First-principles data

We ran r2SCAN+rVV10 with independent particles and HSE06's gap on As4Cu6S12Zn3 in P1 and found that its spread of the absorption onset energy E_onset between polarisations is 0.10 eV, its independent-particle electronic dielectric constant is 8.67, its photovoltaic efficiency limit for an absorber thickness of 500 nm is 26.2 % and its α at λ = 589 nm is 8.57 per μm.
In experiments on Cu2GeS4Zn (phase not stated), the electronic permittivity is 6.3 (Sellmeier extrapolation to infinite wavelength, spectroscopic ellipsometry). We ran r2SCAN with independent particles and HSE06's gap on stannite Cu2GeS4Zn (gap: HSE06, wavelength: 589, thickness: 500) and found that its spread of the absorption onset energy E_onset between polarisations is 0.34 eV, its α at λ = 589 nm is 3.18 per μm, its photovoltaic efficiency limit for an absorber thickness of 500 nm is 26.5 % and its independent-particle electronic dielectric constant is 6.89.